* rhombohedral Ca3SnTe4 (No. 166): DFT (r2SCAN) unit cell volume (hexagonal axes) 784.6 Å³, number of atoms in the cell 24